Computed values

[DFT (PBEsol)] CrNi3 (P4/mmm): ΔEf = 0.00 eV atom⁻¹